First-principles data

| Compound | Symmetry | Method | Rise of the highest Raman-active line for 1% of linear compression [cm⁻¹] |
|---|---|---|---|
| tetragonal Ti$_2$Si | I4/mcm | r²SCAN | 15.8 |